Simulation summary

tetragonal Gd$_{2}$Mo$_{2}$O$_{7}$ (I4$_{1}$/a) by r²SCAN+U -> unit-cell volume (Z = 4) 559.2 Å³
La3Sn (Pm-3m) by r2SCAN -> unit-cell volume 128.6 Å³, number of atoms in the cell 4
orthorhombic MgPt$_{2}$ (Pnma) by EAM (force field) -> unit-cell volume 192.8 Å³, number of formula units Z 4
UNiGa (P-62m) by r2SCAN -> unit-cell volume (Z = 3) 156.0 Å³, volume per atom 17.33 Å³
ZrCu2Ag3 (Imm2) by MACE-MPA-0 (machine-learned potential) -> unit-cell volume 198.8 Å³, number of formula units Z 2
cubic ScPt$_{2}$ (Fd-3m) by PBEsol -> unit-cell volume 409.4 Å³, number of atoms in the cell 24
rhombohedral PBr$_{4}$ (R-3m) by r²SCAN+D4 -> unit-cell volume (hexagonal axes, 30 atoms) 1130 Å³
orthorhombic Ca$_{2}$TiSnO$_{6}$ (Pmm2) by MACE-MPA-0 (machine-learned potential) -> unit-cell volume 130.8 Å³, number of atoms in the cell 10, volume per atom 13.08 Å³